DFT results

Crystal & Space group & System & Method & Cubic-to-harmonic force ratio in percent at classical thermal displacements & 4ph percentage of the scattering rate of heat-carrying modes & Coherence contribution to lattice thermal conductivity in percent \\
\hline
Ba3LaInS6 & R-3c & at 600 K & r²SCAN+rVV10 & 26 & 8 & 25 \\